First-principles data

Sr2Zn3Al (space group Cm)
functional: PET-MAD-S 1.6 (machine-learned potential)
lowest zone-centre optic mode frequency (negative when imaginary): 71.88 cm-1

TiRe2Mo (space group Fm-3m)
functional: BEEF-vdW
density of states within about 0.2 eV of the Fermi energy: 0.387 states/eV per atom
⟨vF⟩: 4.026 10⁵ m/s

TlMgCrF6 (space group Ima2)
functional: r²SCAN+U
per-atom electron population of the occupied F(2p) states: 5.7
normalized first moment of the occupied F 2p projected density of states about the VBM: -3.51 eV

Ba2AlRuO6 (space group R-3m, No. 166)
functional: r2SCAN
mean force-constant self-term for Ba: 109 N/m
mean force-constant self-term for Al: 256 N/m
mean force-constant self-term for Ru: 577 N/m
mean force-constant self-term for O: 186 N/m

SrBi5O9 (space group P1, No. 1)
functional: r²SCAN+rVV10
24 component of the elastic stiffness tensor in Voigt notation: -10.3 GPa
25 component of the elastic stiffness tensor in Voigt notation: 5.5 GPa
26 component of the elastic stiffness tensor in Voigt notation: -3.1 GPa
34 component of the elastic stiffness tensor in Voigt notation: -0.6 GPa
35 component of the elastic stiffness tensor in Voigt notation: 8.1 GPa
36 component of the elastic stiffness tensor in Voigt notation: -1.9 GPa

Sr2PdGaN (space group P2_1/m, No. 11)
functional: r2SCAN
product of resistivity and electron mean free path along the least favourable axis: 69.8 ×10⁻¹⁶ Ω m²

MgBeSi2P4 (space group I-42m, No. 121)
functional: r²SCAN+rVV10
bulk modulus B0: 91 GPa

ordered K1.5Li0.5Te (space group Ibam, No. 72)
functional: r²SCAN+rVV10
volume per atom: 36.6 Å^3/atom

Au2InBi2 (space group P6_3/mmc, No. 194)
functional: r²SCAN+rVV10
principal EFG component Vzz at the In site: 4.84 ×10²¹ V/m²
asymmetry parameter of the electric field gradient at In: 0.00
absolute value of the nuclear quadrupole coupling constant of indium: 90.4 MHz
position of the highest-frequency peak in the indium NQR spectrum: 15.1 MHz
principal EFG component Vzz at the Bi site: 10.7 ×10²¹ V/m²
asymmetry parameter of the electric field gradient at Bi: 0.00

monoclinic lanthanum dititanate, calculated at 300 K
functional: r2SCAN
median speed of the phonons responsible for heat conduction along the easiest heat-flow direction: 1.9 km/s
median lifetime of heat-carrying phonons along the direction of highest thermal conductivity: 1.7 ps

NaCaNpBr6 (space group P-31c, No. 163)
functional: r²SCAN+U
net spin moment: 0.44 μB/atom

Na3AgCl3Br (space group Pm-3m, No. 221)
functional: r2SCAN
low-frequency dielectric constant: 8.1

rock-salt zirconium carbide, calculated at 600 K
functional: r2SCAN
remark: metallic, and in good metals electrons carry most of the heat; by r2SCAN, their part is 40 W/(m K) at 300 K; the lattice part leaves out scattering by electrons, so may be too high
κph: 29 W m-1 K-1
isotopically pure κph: 33 W m-1 K-1
lattice thermal conductivity at a grain size of 100 nm: 21 W m-1 K-1
lattice heat diffusivity: 9.9 mm²/s
constant-volume heat capacity: 2.93 MJ/(m³ K)
heat-capacity-weighted anharmonic linewidth-to-frequency ratio in percent: 1.2

ScRhIrSn (space group I-4m2, No. 119)
functional: r2SCAN
principal EFG component Vzz at the Sc site: -0.87 ×10²¹ V/m²
asymmetry parameter of the electric field gradient at Sc: 0.00
absolute value of the nuclear quadrupole coupling constant of scandium: 4.63 MHz
position of the highest-frequency peak in the scandium NQR spectrum: 0.993 MHz
asymmetry parameter of the electric field gradient at Rh: 0.00

antiperovskite Y3TlC
functional: r2SCAN
bulk modulus B0: 83 GPa

W4FeB4 (space group Amm2, No. 38)
functional: r2SCAN
volume per atom: 10.3 Å^3/atom